Calculated properties

Ge3SSeTe (P3m1, trigonal); PET-OMAD-S (machine-learned potential); cell volume V (Z = 1): 134.5 Å³; volume per atom: 22.42 Å³